DFT results

## indium monosulfide (InS) in R-3m, 600 K
r²SCAN+rVV10 results
frequency below which heat is carried (50%): 50 cm-1
frequency below which heat is carried (90%): 95 cm-1